Calculations on trigonal Pb4Zn2Se5Te (space group P-3m1) with PET-OMat-S (machine-learned potential) yield a conventional cell volume (12 atoms) of 325.1 Å³ and a volume per atom of 27.09 Å³.

Calculations on LaAlH6 (space group R-3m) with r2SCAN+rVV10 yield a cell volume (hexagonal axes, 24 atoms) of 229.7 Å³.

Calculations on tetragonal In2GaAlAs4 (space group P-4m2) with LDA yield a volume of the conventional unit cell of 196.6 Å³ and a number of formula units Z of 1.

With r²SCAN, we obtain for tetragonal Ba2Rh3IrSn4 (space group P-4m2) a conventional cell volume (Z = 1) of 233.1 Å³.

With r²SCAN, we obtain for SnHf3O8 (space group P2) a volume of the conventional unit cell of 144.8 Å³ and a number of atoms in the cell of 12.

With GGA-PBEsol, we obtain for ZnCdHg2S4 (space group P-42m) a conventional cell volume of 190.3 Å³ and a number of atoms in the cell of 8.

Calculations on D023-ZrGa3 with PET-OMat-S (machine-learned potential) yield a unit cell volume of 281.0 Å³ and a number of formula units Z of 4.

With r²SCAN, we obtain for monoclinic Ca3NbO6 (space group P21) a unit cell volume of 265.8 Å³, a number of atoms in the cell of 20 and a volume per atom of 13.29 Å³.

With r2SCAN+U, we obtain for Ca2AgNi2(AsO4)3 (space group P21/c) a volume of the unit cell (80 atoms) of 991.2 Å³.

Calculations on trigonal Zr4Ti2In2C3Bi2 (space group P-3m1) with r²SCAN yield a conventional cell volume of 249.2 Å³, a number of atoms in the cell of 13 and a volume per atom of 19.17 Å³.

With HSE12s, we obtain for orthorhombic Sr2Ni2Si5Ge (space group Amm2) a unit cell volume of 343.3 Å³ and a number of formula units Z of 2.

With r²SCAN, we obtain for monoclinic BaIr2In8 (space group C2/m) a conventional cell volume (22 atoms) of 554.4 Å³ and a volume per atom of 25.20 Å³.

With r²SCAN, we obtain for tetragonal Ru2PtAl3 (space group P4/mmm) a unit cell volume of 81.26 Å³ and a number of formula units Z of 1.

With GGA-PBE, we obtain for tetragonal TaVO5 (space group I4mm) a volume of the conventional unit cell (14 atoms) of 239.9 Å³ and a volume per atom of 17.14 Å³.

Calculations on HfAl2Si (space group I4/mmm) with r²SCAN yield a volume of the unit cell (8 atoms) of 129.9 Å³ and a volume per atom of 16.24 Å³.

Calculations on orthorhombic Sc2Fe3CrSi4 (space group Pma2) with GGA-PBE yield a volume of the unit cell of 266.0 Å³ and a number of formula units Z of 2.